Y$_2$BaSi$_3$O$_{10}$ (space group P2$_1$/m, No. 11), electrons by r²SCAN with spin–orbit coupling -> 600 K Seebeck coefficient when doped to 1e+18 carriers per cubic centimeter -490 uV/K, 600 K Seebeck coefficient when doped to 1e+19 carriers per cubic centimeter -294 uV/K, 600 K Seebeck coefficient when doped to 1e+20 carriers per cubic centimeter -121 uV/K, 600 K Seebeck coefficient when doped to 1e+21 carriers per cubic centimeter -28 uV/K
epsilon-silver vanadium oxide, holes by r²SCAN with spin–orbit coupling (remark: The undoped crystal's own electrons and holes change the coefficient by 10 μV/K or more up to 10¹⁸ per cm³ at 600 K and up to 10²⁰ at 900 K, and the second set's often at heavier doping and lower temperature too. Those values, of which some even have their sign reversed, hang on the gap, and on giving electrons and holes the same relaxation time. r2SCAN usually makes a gap too narrow. HSE06 gives these bands a gap of 1.87 eV) -> 600 K Seebeck coefficient when doped to 1e+18 carriers per cubic centimeter 412 uV/K, 600 K Seebeck coefficient when doped to 1e+19 carriers per cubic centimeter 556 uV/K, 600 K Seebeck coefficient when doped to 1e+20 carriers per cubic centimeter 363 uV/K, 600 K Seebeck coefficient when doped to 1e+21 carriers per cubic centimeter 167 uV/K
AlLiNa$_2$P$_2$ (space group Cmce, No. 64), electrons by HSE06 with spin–orbit coupling -> 600 K Seebeck coefficient when doped to 1e+18 carriers per cubic centimeter -628 uV/K, 600 K Seebeck coefficient when doped to 1e+19 carriers per cubic centimeter -430 uV/K, 600 K Seebeck coefficient when doped to 1e+20 carriers per cubic centimeter -237 uV/K, 600 K Seebeck coefficient when doped to 1e+21 carriers per cubic centimeter -78 uV/K
Zn2Si2SbAs3 (space group C2), electrons by HSE06 with spin–orbit coupling -> 600 K Seebeck coefficient when doped to 1e+18 carriers per cubic centimeter -439 uV/K, 600 K Seebeck coefficient when doped to 1e+19 carriers per cubic centimeter -267 uV/K, 600 K Seebeck coefficient when doped to 1e+20 carriers per cubic centimeter -169 uV/K, 600 K Seebeck coefficient when doped to 1e+21 carriers per cubic centimeter -82 uV/K
RbVO$_8$I$_2$ (space group P-1, No. 2), electrons by r²SCAN with spin–orbit coupling (remark: The electrons are so heavy that they may hop rather than move in bands, which the calculation assumes) -> 600 K Seebeck coefficient when doped to 1e+18 carriers per cubic centimeter -753 uV/K, 600 K Seebeck coefficient when doped to 1e+19 carriers per cubic centimeter -554 uV/K, 600 K Seebeck coefficient when doped to 1e+20 carriers per cubic centimeter -356 uV/K, 600 K Seebeck coefficient when doped to 1e+21 carriers per cubic centimeter -154 uV/K
ScAgCa$_2$Te$_4$ (space group P2/m, No. 10), electrons by r²SCAN with spin–orbit coupling (remark: The undoped crystal's own electrons and holes change the coefficient by 10 μV/K or more up to 10¹⁹ per cm³ at 600 K and up to 10²⁰ at 900 K, and the second set's often at heavier doping and lower temperature too. Those values hang on the gap, and on giving electrons and holes the same relaxation time. r2SCAN usually makes a gap too narrow. HSE06 gives these bands a gap of 0.77 eV) -> 600 K Seebeck coefficient when doped to 1e+18 carriers per cubic centimeter -99 uV/K, 600 K Seebeck coefficient when doped to 1e+19 carriers per cubic centimeter -326 uV/K, 600 K Seebeck coefficient when doped to 1e+20 carriers per cubic centimeter -184 uV/K, 600 K Seebeck coefficient when doped to 1e+21 carriers per cubic centimeter -49 uV/K
HfZrO4 (space group P-4m2), holes by HSE06 with spin–orbit coupling -> 600 K Seebeck coefficient when doped to 1e+18 carriers per cubic centimeter 860 uV/K, 600 K Seebeck coefficient when doped to 1e+19 carriers per cubic centimeter 662 uV/K, 600 K Seebeck coefficient when doped to 1e+20 carriers per cubic centimeter 464 uV/K, 600 K Seebeck coefficient when doped to 1e+21 carriers per cubic centimeter 270 uV/K
ThTe3 (space group P21/m), electrons by r²SCAN with spin–orbit coupling (remark: The undoped crystal's own electrons and holes change the coefficient by 10 μV/K or more up to 10¹⁸ per cm³ at 600 K and up to 10¹⁹ at 900 K, and the second set's often at heavier doping and lower temperature too. Those values hang on the gap, and on giving electrons and holes the same relaxation time. r2SCAN usually makes a gap too narrow) -> 600 K Seebeck coefficient when doped to 1e+18 carriers per cubic centimeter -485 uV/K, 600 K Seebeck coefficient when doped to 1e+19 carriers per cubic centimeter -440 uV/K, 600 K Seebeck coefficient when doped to 1e+20 carriers per cubic centimeter -249 uV/K, 600 K Seebeck coefficient when doped to 1e+21 carriers per cubic centimeter -85 uV/K